- monoclinic Rh₂Pt₇ (space group C2/m, no. 12), (113̄)-oriented surface: r²SCAN+rVV10 γ_surf 2.2 J/m²
- cubic LiIn₂CrCl₆ (space group Fm3̄m, no. 225): r²SCAN+U formation energy from the elements -1.4 eV per atom
- monoclinic VW (space group P2₁/m, no. 11): DFT (r2SCAN) L* 79, CIE a* 0.00, colour coordinate b* 1, chroma in the CIE L*a*b* colour space 1
- tetragonal La₂Zn₄GaGe₃ (space group P4̄m2, no. 115): DFT (r2SCAN) imaginary part of the interband dielectric function at 0.5 eV 41, imaginary part of the interband dielectric function at 0.75 eV 41, imaginary part of the interband dielectric function at 1 eV 34, imaginary part of the interband dielectric function at 1.25 eV 33, imaginary part of the interband dielectric function at 1.5 eV 29, imaginary part of the interband dielectric function at 2 eV 25